LAK gives PbMn$_2$F$_6$ [No. 162] (NM calculation) (remark: doubtful: it includes the strain energy of another functional's geometry) a total energy relative to the ferromagnetically initialized calculation of 3703 meV per Mn atom.